1. tetragonal SrZnCl4 (strontium zinc chloride) in No. 88: Boltzmann equation in r2SCAN off-diagonal share of κ_lat at 300 K with the r2SCAN meta-GGA 17.4 %, lattice thermal conductivity anisotropy ratio κ_max/κ_min at 300 K (BTE, r2SCAN) 1.25, smallest principal value of the lattice thermal conductivity tensor at 300 K from the Boltzmann transport equation with r²SCAN 1.19 W m-1 K-1, r2SCAN average phonon linewidth-to-frequency ratio at 300 K 3.8 %, BTE-calculated mean phonon thermal conductivity κph at 300 K using the r²SCAN functional 1.39 W m-1 K-1
2. rhombohedral TlPb6BiNiSi6O21 in No. 155: Boltzmann equation in r2SCAN off-diagonal share of κ_lat at 300 K with the r2SCAN meta-GGA 59 %, r2SCAN average phonon linewidth-to-frequency ratio at 300 K 5.6 %